Ba2Cr2Ti4O13 (space group C2/m) was studied in r2SCAN+U, where its maximum spin moment within an atomic sphere equals 2.35 μ_B.
Within r2SCAN+rVV10, a (130) slab of BiGaLaSb (space group C222_1) is found to have an E_surf of 0.8 J m⁻².